First-principles data

Within OFR2, hexagonal Ti<sub>2</sub>HfC [P6<sub>3</sub>/mmc] is found to have a unit cell volume of 120.7 Å³ and a number of atoms in the cell of 8.